## ZnHgCd2Te4 (Pm, monoclinic)
AM05 results
remark: doubtful: it includes the strain energy of another functional's geometry
energy of mixing ΔE_mix (reference states: Cd3ZnTe4 and Hg3ZnTe4, both in space group Pm): 2.127 meV atom⁻¹